formula, symmetry, system, functional, remark, result
Cd3BeS4, I-42m, -, DFT-r2SCAN, -, occupation n_4d per Cd atom 10; centroid of the occupied Cd 4d PDOS (E_VBM = 0) -7.57 eV; occupation n_3p per S atom 5.0; centroid of the occupied S 3p PDOS (E_VBM = 0) -2.11 eV
"MoC (11-20) with a WC (11-20) overlayer, fit 3", -, -, r²SCAN+rVV10, -, work of separation W_sep 8.38 J/m2; d_min (film–substrate) 2.18 Å; contact potential difference 0.498 eV
Mg3Rh2Ag3, P-62m, -, DFT-r2SCAN, -, imaginary dielectric function ε2 (interband only) at 3 eV 11; imaginary dielectric function ε2 (interband only) at 5 eV 4.0
GdAgO2, R-3m, -, PBEsol+U+SOC, -, calculated band gap 2.46 eV
monoclinic CsTa(PO4)2, C2/m, -, DFT-r2SCAN, without LO-TO splitting, ω_max(Γ) 1291 cm⁻¹
monoclinic KLiSi2O5, P2_1, mobile holes (h⁺), HSE06 with spin–orbit coupling, "The holes are so heavy that they may hop rather than move in bands, which the calculation assumes", Seebeck coefficient at room temperature and a carrier concentration of 1e+18 cm⁻³ 811 μV/K; Seebeck coefficient at room temperature and a carrier concentration of 1e+19 cm⁻³ 613 μV/K; Seebeck coefficient at room temperature and a carrier concentration of 1e+20 cm⁻³ 414 μV/K; Seebeck coefficient at room temperature and a carrier concentration of 1e+21 cm⁻³ 214 μV/K
tetragonal Cs5IBr4, I4/mmm, -, r²SCAN+rVV10, -, V/N 49.1 Å³ per atom
MnTaO5, Pnma, -, r²SCAN+U, has imaginary modes; without LO-TO splitting, ω_max(Γ) 1055 cm⁻¹